Calculated properties

According to v2-sregTM, trigonal Be₇CdS₅Se₃ (space group P3m1) ((0001) in-plane biaxial strain of +0.5%) has a calculated smallest direct gap of 2.217 eV. According to DD-PBE0, hexagonal BBr₃ (space group P6₃/m) (at a pressure of 1 GPa) has a calculated smallest direct gap of 6.703 eV.